compound  space group  method  unit cell volume [Å³]  number of formula units Z  volume per atom [Å³]
Ce<sub>3</sub>O<sub>14</sub>Th<sub>4</sub>  C2/m  DFT-r2SCAN  593.5  2  14.13